Simulation summary

1. Pd2In with 2 of 8 In atoms replaced by Zn: r²SCAN volume change on forming from the elements -9.80 %, heat of formation -0.547 eV/atom, energy above competing phases 0.012 eV/atom
2. KMn(CO3)F (P-6c2, #188): r²SCAN+U vibrational entropy (50 K) 16.8 J/(mol K), vibrational entropy (100 K) 53.2 J/(mol K), vibrational entropy (200 K) 116.9 J/(mol K), vibrational entropy (298 K) 164.5 J/(mol K), vibrational entropy (600 K) 261.8 J/(mol K), vibrational entropy (1000 K) 343.0 J/(mol K)
3. AgIn2 with Fe on 4 of 8 Ag sites and Al on 5 of 16 In sites: r²SCAN (remark: it fails the test of stability) volume change on forming from the elements -4.35 %, heat of formation 0.0563 eV/atom, energy above competing phases 0.15 eV/atom
4. KNbPdTe3 (P21/m, #11): r²SCAN+rVV10 energy above hull 0.0 meV/atom, cohesive energy 4.00 eV/atom, states at Fermi level 0.10 per eV per atom, unenhanced Sommerfeld coefficient 1.38 mJ/(mol K²), density 6.20 g/cm³, formation energy with spin-orbit coupling -0.718 eV/atom
5. Ca3Mg (Pm-3m, #221): r²SCAN energy above hull 42 meV/atom, cohesive energy 2.00 eV/atom, states at Fermi level 1.10 per eV per atom, unenhanced Sommerfeld coefficient 10.36 mJ/(mol K²), density 1.63 g/cm³
6. ordered In0.5Al0.5O (P63/mmc, #194): r²SCAN entropy at 298.15 K 35.64 J/(mol K)
7. rock-salt RbH (Fm-3m, #225): r²SCAN (remark: doubtful) mean linear thermal expansion coefficient at 300 K 36.07 10⁻⁶/K, mean Grüneisen parameter at 300 K 1.103, heat capacity at constant pressure at 300 K 40.26 J/(mol K), entropy at 298.15 K 62.88 J/(mol K)
8. USc2NbC4 (P2/m): r²SCAN energy above hull 7 meV/atom, cohesive energy 6.92 eV/atom, states at Fermi level 0.46 per eV per atom, unenhanced Sommerfeld coefficient 8.72 mJ/(mol K²), density 7.52 g/cm³, formation energy with spin-orbit coupling -0.654 eV/atom
9. Mn5Si (P4/mmm): r²SCAN energy above hull 106 meV/atom, cohesive energy 3.55 eV/atom, states at Fermi level 0.56 per eV per atom, unenhanced Sommerfeld coefficient 7.92 mJ/(mol K²), density 6.43 g/cm³
10. CuGaBrCl3 (P1, #1): r²SCAN+rVV10 vibrational entropy (50 K) 42.6 J/(mol K), vibrational entropy (100 K) 97.2 J/(mol K), vibrational entropy (200 K) 177.6 J/(mol K), vibrational entropy (298 K) 231.6 J/(mol K), vibrational entropy (600 K) 332.4 J/(mol K), vibrational entropy (1000 K) 408.0 J/(mol K)
11. beta-Ca2SiO4 (P21/c, #14): r²SCAN isochoric heat capacity (50 K) 15.4 J/(mol K), isochoric heat capacity (100 K) 53.2 J/(mol K), isochoric heat capacity (200 K) 101.5 J/(mol K), isochoric heat capacity (298 K) 126.7 J/(mol K), isochoric heat capacity (600 K) 157.5 J/(mol K), isochoric heat capacity (1000 K) 168.0 J/(mol K); vs experimental value: heat capacity 30.732 cal/(mol K) (β, 298 K)
12. Ba8Ag2As (Cm, #8): r²SCAN energy above hull 69 meV/atom, cohesive energy 2.60 eV/atom, states at Fermi level 0.69 per eV per atom, unenhanced Sommerfeld coefficient 17.8 mJ/(mol K²), density 4.25 g/cm³
13. Co4NiCu (P-6): PBEsol+DMFT electronic heat capacity coefficient γ 137.76 mJ/(mol K²)
14. Rb2Tl2PdO6 (C2/m, #12): r²SCAN vibrational entropy (50 K) 38 J/(mol K), vibrational entropy (100 K) 101 J/(mol K), vibrational entropy (200 K) 209 J/(mol K), vibrational entropy (298 K) 295 J/(mol K), vibrational entropy (600 K) 469 J/(mol K), vibrational entropy (1000 K) 605 J/(mol K)
15. MgPtAuZn (I-4m2, #119): r²SCAN energy above hull 50 meV/atom, cohesive energy 3.64 eV/atom, states at Fermi level 0.38 per eV per atom, unenhanced Sommerfeld coefficient 3.60 mJ/(mol K²), density 12.92 g/cm³, formation energy with spin-orbit coupling -0.561 eV/atom
16. Sc3O2Se2 (C2/m, #12): r²SCAN energy above hull 78 meV/atom, cohesive energy 6.04 eV/atom, states at Fermi level 0.49 per eV per atom, unenhanced Sommerfeld coefficient 8.12 mJ/(mol K²), density 4.51 g/cm³
17. TmCrO4 (I4122): r²SCAN+U isochoric heat capacity (50 K) 18.6 J/(mol K), isochoric heat capacity (100 K) 52.2 J/(mol K), isochoric heat capacity (200 K) 92.4 J/(mol K), isochoric heat capacity (298 K) 112.2 J/(mol K), isochoric heat capacity (600 K) 136.8 J/(mol K), isochoric heat capacity (1000 K) 144.6 J/(mol K)
18. Ca8La (I4/mmm, #139): r²SCAN energy above hull 28 meV/atom, cohesive energy 2.26 eV/atom, states at Fermi level 0.88 per eV per atom, unenhanced Sommerfeld coefficient 18.63 mJ/(mol K²), density 1.98 g/cm³
19. NaBa3RuO6 (R-3c, #167): r²SCAN isochoric heat capacity (50 K) 52 J/(mol K), isochoric heat capacity (100 K) 119 J/(mol K), isochoric heat capacity (200 K) 199 J/(mol K), isochoric heat capacity (298 K) 233 J/(mol K), isochoric heat capacity (600 K) 263 J/(mol K), isochoric heat capacity (1000 K) 270 J/(mol K)
20. VAlFe2 (F222, #22): PBEsol+DMFT electronic heat capacity coefficient γ 28.696 mJ/(mol K²)
21. FeMo4CoAl6 (Amm2): PBEsol+DMFT electronic heat capacity coefficient γ 27.79 mJ/(mol K²)
22. Sc3PtAl3Si2 (P-62m): r²SCAN energy above hull 0.0 meV/atom, cohesive energy 5.14 eV/atom, states at Fermi level 0.41 per eV per atom, unenhanced Sommerfeld coefficient 8.64 mJ/(mol K²), density 5.04 g/cm³, formation energy with spin-orbit coupling -0.928 eV/atom
23. amorphous Al/Nb-doped HfO2 (19 cation % Al and 5 cation % Nb): r²SCAN+rVV10 (remark: a learned potential made the glass) vibrational entropy at 300 K 2.30 k_B per atom, zero-point energy 71.5 meV/atom
24. Mg2MnPd5 (Pbam, #55): r²SCAN energy above hull 8 meV/atom, cohesive energy 3.97 eV/atom, states at Fermi level 0.29 per eV per atom, unenhanced Sommerfeld coefficient 5.36 mJ/(mol K²), density 8.66 g/cm³
25. SrLaMgRuO6 (P21, #4): a learned potential, harmonic, at constant volume, without any electrons' part, on a structure that the potential relaxed and DFT didn't harmonic heat capacity at 298 K by a learned potential 195 J/(mol K)
26. Ba3Au4Zn2 (C2/m, #12): r²SCAN energy above hull 0.0 meV/atom, cohesive energy 3.20 eV/atom, states at Fermi level 0.68 per eV per atom, unenhanced Sommerfeld coefficient 14.49 mJ/(mol K²), density 8.75 g/cm³, formation energy with spin-orbit coupling -0.674 eV/atom
27. MnGa4 (Im-3m, #229): r²SCAN vibrational entropy (50 K) 19.0 J/(mol K), vibrational entropy (100 K) 59.5 J/(mol K), vibrational entropy (200 K) 125.0 J/(mol K), vibrational entropy (298 K) 170.0 J/(mol K), vibrational entropy (600 K) 254.0 J/(mol K), vibrational entropy (1000 K) 317.0 J/(mol K)
28. ZrTiPdAu (P4mm, #99): r²SCAN energy above hull 81 meV/atom, cohesive energy 5.03 eV/atom, states at Fermi level 0.51 per eV per atom, unenhanced Sommerfeld coefficient 4.76 mJ/(mol K²), density 10.35 g/cm³, formation energy with spin-orbit coupling -0.572 eV/atom
29. Ca2Pd4Ge3As (P-4m2): r²SCAN energy above hull 79 meV/atom, cohesive energy 4.22 eV/atom, states at Fermi level 0.45 per eV per atom, unenhanced Sommerfeld coefficient 10.5 mJ/(mol K²), density 6.98 g/cm³
30. Pb2UTeO8 (P21/c, #14): r²SCAN vibrational entropy (50 K) 38 J/(mol K), vibrational entropy (100 K) 101 J/(mol K), vibrational entropy (200 K) 212 J/(mol K), vibrational entropy (298 K) 301 J/(mol K), vibrational entropy (600 K) 485 J/(mol K), vibrational entropy (1000 K) 631 J/(mol K)
31. Ni3Sn with Au substituted for 7 of the 18 Ni atoms and Sb for 3 of the 6 Sn atoms: r²SCAN (remark: it fails the test of stability) volume change on forming from the elements -11.2 %, heat of formation -0.00862 eV/atom, energy above competing phases 0.13 eV/atom
32. PSe (C2/m, #12): r²SCAN+rVV10 isochoric heat capacity (50 K) 17.0 J/(mol K), isochoric heat capacity (100 K) 27.6 J/(mol K), isochoric heat capacity (200 K) 39.6 J/(mol K), isochoric heat capacity (298 K) 44.4 J/(mol K), isochoric heat capacity (600 K) 48.4 J/(mol K), isochoric heat capacity (1000 K) 49.4 J/(mol K)